{"compound": "orthorhombic VInO₄", "system": "In-site Sn (Sn_In), defect formation energy minimized over growth conditions", "method": "r2SCAN with HSE06 band edges", "formation energy with Fermi level at valence band top (charge +1) [eV]": -2.67, "formation energy with Fermi level at valence band top (charge 0) [eV]": 1.14, "formation energy with Fermi level at valence band top (charge -1) [eV]": 5.04}
{"compound": "Ga₅As₃S₃", "space_group": "#25", "system": "S-site F (FS), Wyckoff position 1b at (0, 0.5, 0.8), most favourable chemical potential limit for the defect", "method": "r2SCAN with HSE06 band edges", "formation energy with Fermi level at valence band top (charge +1) [eV]": -0.19, "formation energy with Fermi level at valence band top (charge -1) [eV]": 2.48, "formation energy with Fermi level at valence band top (charge -2) [eV]": 4.52}
{"compound": "silver molybdenum oxide (Ag₂Mo₂O₇)", "space_group": "#2", "system": "interstitial Ag (Agᵢ), in equilibrium with the host's decomposition products", "method": "r2SCAN with HSE06 band edges", "remark": "further charges may be stable", "formation energy with Fermi level at valence band top (charge +1) [eV]": -0.77, "formation energy with Fermi level at valence band top (charge 0) [eV]": 1.83}
{"compound": "Ga₂Ag₂Se₃S", "space_group": "#5", "system": "Ga-site Si (SiGa), defect formation energy minimized over growth conditions", "method": "r2SCAN with HSE06 band edges", "formation energy with Fermi level at valence band top (charge +1) [eV]": -0.25, "formation energy with Fermi level at valence band top (charge 0) [eV]": 1.38, "formation energy with Fermi level at valence band top (charge -1) [eV]": 3.62}
{"compound": "In₂O₅P", "space_group": "#2", "system": "O-site N (NO), Wyckoff position 2i (0.21, 0.18, 0.71), at the chemical potential limit that most favours the defect", "method": "r2SCAN with HSE06 band edges", "formation energy with Fermi level at valence band top (charge +1) [eV]": 1.05, "formation energy with Fermi level at valence band top (charge 0) [eV]": 1.84, "formation energy with Fermi level at valence band top (charge -1) [eV]": 3.30}
{"compound": "Ga₂GeTe", "space_group": "#122", "system": "H interstitial defect (Hᵢ), defect formation energy minimized over growth conditions", "method": "r2SCAN+rVV10 with HSE06 band edges", "formation energy with Fermi level at valence band top (charge +1) [eV]": 1.18, "formation energy with Fermi level at valence band top (charge -1) [eV]": 2.18}
{"compound": "CuBeGaSe3", "space_group": "Cm", "system": "Mg on Cu's site, in the growth that favours it most", "method": "r2SCAN with HSE06 band edges", "formation energy with Fermi level at valence band top (charge +1) [eV]": -0.07, "formation energy with Fermi level at valence band top (charge -1) [eV]": 3.11}
{"compound": "calcium bismuth hafnium oxide (CaBi₂HfO₆)", "space_group": "#146", "system": "O-site F (FO), Wyckoff position 9b at (0.03, 0.75, 0.61), most favourable chemical potential limit for the defect", "method": "r2SCAN with HSE06 band edges", "remark": "further charges may be stable", "formation energy with Fermi level at valence band top (charge +1) [eV]": -1.85}
{"compound": "ordered Mg₀.₅Cd₀.₅Se", "space_group": "#160", "system": "H interstitial defect (Hᵢ), defect formation energy minimized over growth conditions", "method": "r2SCAN+rVV10 with HSE06 band edges", "formation energy with Fermi level at valence band top (charge +1) [eV]": 0.58, "formation energy with Fermi level at valence band top (charge 0) [eV]": 2.72, "formation energy with Fermi level at valence band top (charge -1) [eV]": 3.65}
{"compound": "Mg6SnO8", "space_group": "Fm-3m", "system": "O vacancy, site 24e at 0.24 0 0, in the growth that favours it most", "method": "r2SCAN with HSE06 band edges", "remark": "further charges may be stable; The perfect crystal gains by a distortion that a defect or a carrier set off in another calculation, so it is probably unstable at 0 K, and these numbers are for the undistorted form", "formation energy with Fermi level at valence band top (charge +2) [eV]": -2.58, "formation energy with Fermi level at valence band top (charge +1) [eV]": -0.40, "formation energy with Fermi level at valence band top (charge 0) [eV]": 2.44}
{"compound": "silver gold oxide (AgAuO₂)", "space_group": "#14", "system": "O-site C (CO), in equilibrium with the host's decomposition products", "method": "r2SCAN with HSE06 band edges", "remark": "further charges may be stable", "formation energy with Fermi level at valence band top (charge 0) [eV]": 7.32, "formation energy with Fermi level at valence band top (charge -1) [eV]": 8.72}
{"compound": "magnesium mercury cadmium selenide (Mg₂HgCdSe₄)", "space_group": "#121", "system": "Mg-site Al (AlMg), defect formation energy minimized over growth conditions", "method": "r2SCAN+rVV10 with HSE06 band edges", "formation energy with Fermi level at valence band top (charge +1) [eV]": -1.20, "formation energy with Fermi level at valence band top (charge 0) [eV]": 0.76}
{"compound": "Cu₆BaGe₂S₈", "space_group": "#57", "system": "vacancy on the Ba sublattice (VBa), defect formation energy minimized over growth conditions", "method": "r2SCAN with HSE06 band edges", "remark": "further charges may be stable", "formation energy with Fermi level at valence band top (charge -2) [eV]": 2.83}
{"compound": "orthorhombic ScLaO₃", "space_group": "#62", "system": "vacancy on the La sublattice (VLa), defect formation energy minimized over growth conditions", "method": "r2SCAN with HSE06 band edges", "formation energy with Fermi level at valence band top (charge -3) [eV]": 8.67}
{"compound": "thallium hafnium selenide (Tl₂HfSe₃)", "space_group": "#11", "system": "Se-site As (AsSe), 2e site, x = 0.69, y = 0.25, z = 0.01, in the growth limit that most favours the defect", "method": "r2SCAN+rVV10 with HSE06 band edges", "formation energy with Fermi level at valence band top (charge 0) [eV]": 0.69, "formation energy with Fermi level at valence band top (charge -1) [eV]": 0.70}
{"compound": "CdI2-type HfSe₂", "system": "vacancy on the Hf sublattice (VHf), defect formation energy minimized over growth conditions", "method": "r2SCAN+rVV10 with HSE06 band edges", "formation energy with Fermi level at valence band top (charge +2) [eV]": 2.37, "formation energy with Fermi level at valence band top (charge +1) [eV]": 2.62, "formation energy with Fermi level at valence band top (charge 0) [eV]": 2.56, "formation energy with Fermi level at valence band top (charge -1) [eV]": 3.21, "formation energy with Fermi level at valence band top (charge -2) [eV]": 3.62}
{"compound": "ruthenium germanide (Ru₂Ge₃)", "space_group": "#60", "system": "Ge-site P (PGe), position 8d, fractional coordinates 0.07, 0.22, 0.96, growth limit with the lowest E_form for this defect", "method": "r2SCAN with HSE06 band edges", "formation energy with Fermi level at valence band top (charge +1) [eV]": 0.08, "formation energy with Fermi level at valence band top (charge 0) [eV]": 0.95}
{"compound": "ordered Mg₀.₅Cd₀.₅Te", "space_group": "#160", "system": "Te-site N (NTe), Wyck. 3a, frac. coords. 0 0 0.37, most defect-favoring growth limit", "method": "r2SCAN+rVV10 with HSE06 band edges", "formation energy with Fermi level at valence band top (charge +1) [eV]": 3.03, "formation energy with Fermi level at valence band top (charge 0) [eV]": 2.88, "formation energy with Fermi level at valence band top (charge -1) [eV]": 2.99}
{"compound": "ordered Cd₀.₈Zn₀.₂S", "space_group": "#160", "system": "Zn antisite on the Cd site (ZnCd), Wyck. 3a, frac. coords. 0 0 0.2, most defect-favoring growth limit", "method": "r2SCAN with HSE06 band edges", "formation energy with Fermi level at valence band top (charge +2) [eV]": 0.88, "formation energy with Fermi level at valence band top (charge 0) [eV]": -0.02}
{"compound": "barium scandium telluride (BaSc₂Te₄)", "space_group": "#62", "system": "interstitial Sc (Scᵢ), defect formation energy minimized over growth conditions", "method": "r2SCAN+rVV10 with HSE06 band edges", "remark": "further charges may be stable", "formation energy with Fermi level at valence band top (charge +3) [eV]": -0.20, "formation energy with Fermi level at valence band top (charge +2) [eV]": 0.12, "formation energy with Fermi level at valence band top (charge +1) [eV]": 0.97}
{"compound": "mercury zinc sulfide (HgZn₂S₃)", "space_group": "#43", "system": "Zn-site Al (AlZn), Wyck. 8a, frac. coords. 0 0 1.0, most defect-favoring growth limit", "method": "r2SCAN with HSE06 band edges", "formation energy with Fermi level at valence band top (charge +1) [eV]": -1.27, "formation energy with Fermi level at valence band top (charge 0) [eV]": 0.82}
{"compound": "copper indium aluminum telluride (Cu₂InAlTe₄)", "space_group": "#82", "system": "Al-site Si (SiAl), defect formation energy minimized over growth conditions", "method": "r2SCAN+rVV10 with HSE06 band edges", "formation energy with Fermi level at valence band top (charge +1) [eV]": 0.08, "formation energy with Fermi level at valence band top (charge 0) [eV]": 1.23, "formation energy with Fermi level at valence band top (charge -1) [eV]": 2.45}
{"compound": "SrCaMg2F8", "space_group": "I-4", "system": "F vacancy, site 8g at 0.18 0.75 0.83, in the growth that favours it most", "method": "r2SCAN with HSE06 band edges", "remark": "From another starting structure this defect rearranged the whole cell, so a lower form exists, its energies are upper limits, and its levels may be wrong", "formation energy with Fermi level at valence band top (charge +1) [eV]": -6.44, "formation energy with Fermi level at valence band top (charge 0) [eV]": 1.17, "formation energy with Fermi level at valence band top (charge -1) [eV]": 8.79}
{"compound": "C₈H₈O₂", "space_group": "#14", "system": "O-site N (NO), Wyckoff position 4e at (0.24, 0.72, 0.47), chemical potentials fixed by the host's decomposition products", "method": "r2SCAN+rVV10 with HSE06 band edges", "formation energy with Fermi level at valence band top (charge +1) [eV]": 2.70, "formation energy with Fermi level at valence band top (charge 0) [eV]": 1.98, "formation energy with Fermi level at valence band top (charge -1) [eV]": 4.04}
{"compound": "Ti3W(PO4)6", "space_group": "R3", "system": "Al on Ti's site, site 3a at 0 0 0, in the growth that favours it most", "method": "r2SCAN with HSE06 band edges", "remark": "further charges may be stable", "formation energy with Fermi level at valence band top (charge -1) [eV]": 2.60}
{"compound": "CuSr₂O₂Br", "space_group": "#166", "system": "Sr-site La (LaSr), defect formation energy minimized over growth conditions", "method": "r2SCAN with HSE06 band edges", "formation energy with Fermi level at valence band top (charge +1) [eV]": -1.02}
{"compound": "Tm₃B₅O₁₂", "space_group": "#53", "system": "O-site N (NO), at (0.25, 0.34, 0.25), Wyckoff 4g, synthesis conditions most conducive to this defect", "method": "r2SCAN with HSE06 band edges", "remark": "further charges may be stable", "formation energy with Fermi level at valence band top (charge 0) [eV]": 2.98, "formation energy with Fermi level at valence band top (charge -1) [eV]": 5.03}
{"compound": "ordered Ga₀.₅Al₀.₅P", "space_group": "#160", "system": "P antisite on the Al site (PAl), defect formation energy minimized over growth conditions", "method": "r2SCAN with HSE06 band edges", "formation energy with Fermi level at valence band top (charge +2) [eV]": -0.45, "formation energy with Fermi level at valence band top (charge +1) [eV]": 0.72, "formation energy with Fermi level at valence band top (charge 0) [eV]": 2.16, "formation energy with Fermi level at valence band top (charge -1) [eV]": 4.25, "formation energy with Fermi level at valence band top (charge -2) [eV]": 6.83}
{"compound": "rock-salt CdS", "space_group": "#225", "system": "H interstitial defect (Hᵢ), defect formation energy minimized over growth conditions", "method": "r2SCAN with HSE06 band edges", "formation energy with Fermi level at valence band top (charge +1) [eV]": 0.35, "formation energy with Fermi level at valence band top (charge 0) [eV]": 1.59}
{"compound": "CaIn2O4", "space_group": "Fd-3m", "system": "interstitial Ca, in the growth that favours it most", "method": "r2SCAN with HSE06 band edges", "remark": "further charges may be stable", "formation energy with Fermi level at valence band top (charge +2) [eV]": -3.50, "formation energy with Fermi level at valence band top (charge +1) [eV]": -0.14, "formation energy with Fermi level at valence band top (charge 0) [eV]": 3.37}
{"compound": "GaAgSiSe₄", "space_group": "#82", "system": "vacancy on the Ga sublattice (VGa), defect formation energy minimized over growth conditions", "method": "r2SCAN+rVV10 with HSE06 band edges", "remark": "further charges may be stable", "formation energy with Fermi level at valence band top (charge -3) [eV]": 5.61}
{"compound": "Cu₃POSe₃", "space_group": "#8", "system": "interstitial Se (Seᵢ), defect formation energy minimized over growth conditions", "method": "r2SCAN with HSE06 band edges", "formation energy with Fermi level at valence band top (charge -2) [eV]": 3.91}